Calculated properties

1. Pt2In3 (space group P-3m1): phonons alone in PBEsol, at 300 K mean free path of electrons at 300 K 19.1 nm